First-principles data

## FeMnHoCP in C2/m, monoclinic
r2SCAN results
unit cell volume (20 atoms): 264.6 Å³
volume per atom: 13.23 Å³

## ZnPtCoTi in F-43m, cubic
HSEsol results
remark: not the ground state
unit cell volume: 217.4 Å³
number of formula units Z: 4
volume per atom: 13.59 Å³

## MgSiO2(OH)2 in Pm
r2SCAN0 results
unit cell volume (Z = 1): 56.72 Å³

## MoAl₅O₉ in P-3, trigonal
r2SCAN results
unit cell volume (30 atoms): 267.3 Å³

## YMgPd4Ga2 in R-3m
r2SCAN results
unit cell volume (hexagonal axes, Z = 3): 401.0 Å³

## SnC (tin monocarbide) in P6₃mc, hexagonal
RPBE results
unit cell volume (Z = 4): 136.8 Å³
volume per atom: 17.10 Å³

## HfTa5N6 in P-6m2
r2SCAN results
unit cell volume: 129.2 Å³
number of formula units Z: 1
volume per atom: 10.77 Å³

## ZrSiP₂ in Pm, monoclinic
r2SCAN results
unit cell volume (Z = 1): 67.89 Å³
volume per atom: 16.97 Å³